DFT results

At the vdW-DF-cx level, Lu substituting for Ba in NiAs-type BaO (space group P63/mmc) (6.25% Lu) (remark: doubtful) shows a total magnetization of the cell of 0.407 Bohr magnetons and a largest local spin magnetic moment μ_spin of 0.027 Bohr magnetons.
According to r2SCAN+rVV10, monoclinic La6Ge2Te3S (space group C2/m) has a colour parameter L* of 61, a color coordinate a* of -1, a CIELAB b* (+ yellow, − blue) of -2 and a CIELAB chroma C* of 2.
According to DFT-r2SCAN, Sr4CdZn (space group P4/mmm) has an average Sr Bader charge of 0.98 e, an average Cd Bader charge of -1.96 e and an average Zn Bader charge of -1.96 e.
At the DFT-r2SCAN level, wurtz-stannite Cu2CdSiS4 (at 5 GPa) shows an onset of the high-absorption region (α ≥ 10/μm) of 3.163 eV, a reflectance at 589 nm of 23.49 %, a n at 589 nm of 2.879, an extinction coefficient k at 589 nm of 0.078, a n at 193 nm of 2.226 and an extinction coefficient k at 193 nm of 1.650.